First-principles data

r²SCAN predicts that ScTi₃Ga₃ (space group P6₃/m) has a free-carrier plasma energy without interband screening of 1.91 eV, a smallest principal Drude plasma energy ħω_p of 1.36 eV, a first (lowest) plasmon energy of 15.13 eV, a solar energy absorption of an opaque layer of 44 %, a T_vis of a 10 nm film of 20 % and a hyperbolic bandwidth of 0.00 eV.

r²SCAN predicts that LaOsSi₃ (space group I4mm) has a free-carrier plasma energy without interband screening of 4.12 eV, a smallest principal Drude plasma energy ħω_p of 3.64 eV, a first (lowest) plasmon energy of 15.95 eV, a solar energy absorption of an opaque layer of 45 %, a T_vis of a 10 nm film of 20 % and a hyperbolic bandwidth of 0.00 eV.

r²SCAN predicts that AlZr₃N₂ (space group P6₃/mmc) has a free-carrier plasma energy without interband screening of 2.73 eV, a smallest principal Drude plasma energy ħω_p of 2.56 eV, a first (lowest) plasmon energy of 15.08 eV, a localized surface plasmon resonance quality factor −ε1/ε2 at 633 nm of 0.21, a solar energy absorption of an opaque layer of 42 % and a T_vis of a 10 nm film of 23 %.

r²SCAN predicts that SrCaAu4Zn2 (space group R-3m) has a free-carrier plasma energy without interband screening of 6.09 eV, a smallest principal Drude plasma energy ħω_p of 3.47 eV, a first (lowest) plasmon energy of 7.95 eV, a localized surface plasmon resonance quality factor −ε1/ε2 at 633 nm of 1.3, a solar energy absorption of an opaque layer of 30 % and a T_vis of a 10 nm film of 43 %.